SrAl2Sb2O7 (space group R-3); the RPA on formation and cohesion (on r2SCAN's orbitals); formation energy by the RPA: -2.58 eV per atom; cohesive energy by the RPA: 5.13 eV per atom
orthorhombic dicalcium germanide; the RPA on formation and cohesion (on r2SCAN's orbitals); formation energy by the RPA: -0.64 eV per atom; cohesive energy by the RPA: 2.96 eV per atom
ScRh2Si2 (space group I4/mmm); the RPA on formation and cohesion (on r2SCAN's orbitals); formation energy by the RPA: -0.98 eV per atom; cohesive energy by the RPA: 5.81 eV per atom
Ag2CuVTe4 (space group P-42m); the RPA on formation and cohesion (on r2SCAN's orbitals); formation energy by the RPA: -0.197 eV per atom